First-principles data

Ba3Sn2O7 [I4/mmm] was studied in TASK, where its calculated energy difference ΔE<sub>g</sub> between the smallest direct and fundamental band gaps in TASK equals 0.32 eV.
BaSrCaP2 [Cmc21] was studied in TASK, where its calculated energy difference ΔE<sub>g</sub> between the smallest direct and fundamental band gaps in TASK equals 0.00 eV.